Simulation summary

According to PBEsol+DMFT, Fe3Al (Cmcm) has an electronic heat capacity coefficient γ of 71.76 mJ/(mol K²).

At the PBEsol+DMFT level, Co₃Ni (Pm3̄m) (at 8 GPa) shows an electronic heat capacity coefficient γ of 62.92 mJ/(mol K²).

According to PBEsol+DMFT, ZrTaNb₆ (Amm2) (+1.2% shear strain between [001] and [010]) has an electronic heat capacity coefficient γ of 31.992 mJ/(mol K²).

At the PBEsol+DMFT level, cubic BaNbO₃ (+1% biaxial strain in the (110) plane) shows an electronic heat capacity coefficient γ of 4.665 mJ/(mol K²).

At the PBEsol+DMFT level, the (001) facet of Ni₄InSn₆ (I4̄2m) (4.7 Å film) shows an electronic heat capacity coefficient γ of 18.66 mJ/(mol K²).

According to PBEsol+DMFT, FeCoSi (P6₃/mmc) has an electronic heat capacity coefficient γ of 72.81 mJ/(mol K²).

According to PBEsol+DMFT, TiNiIrSn (I4̄m2) has an electronic heat capacity coefficient γ of 28.196 mJ/(mol K²).

According to PBEsol+DMFT, Ta₃VC₂P₂ (P3̄m1) has an electronic heat capacity coefficient γ of 7.592 mJ/(mol K²).